| crystal | space group | method | formation enthalpy [eV/atom] |
|---|---|---|---|
| ordered In<sub>0.75</sub>Al<sub>0.25</sub>P | P-4m2 | DFT-PBE | -0.3 |
| RbCuS | Pnma | r2SCAN+rVV10 | -0.8 |